* orthorhombic CaTiO3 (space group Pnma): a calculation of effective masses (r2SCAN on HSE06's structure, without spin-orbit coupling) mean hole effective mass mh* 3.37 mₑ, hole effective mass in the lightest direction 2.81 mₑ, highest hole effective mass in any crystal direction 3.87 mₑ, density of states effective mass of holes mdh 8.94 mₑ, separation ΔE between the top valence band and the next lower band at the hole band edge 0.07 eV, minimum VB1–VB2 splitting over states near the VBM 0.00 eV
* MgCdO2 (space group R-3m): r2SCAN, without spin-orbit coupling, averaged at 300 K, over all directions mean hole effective mass mh* 1.34 mₑ
* BaCdF4 (space group I41/amd): r2SCAN+rVV10, averaged at 300 K mean hole effective mass mh* 4.48 mₑ
* InCu2BSe4 (space group I-4): r2SCAN+rVV10, without spin-orbit coupling, averaged at 300 K, over all directions mean hole effective mass mh* 1.00 mₑ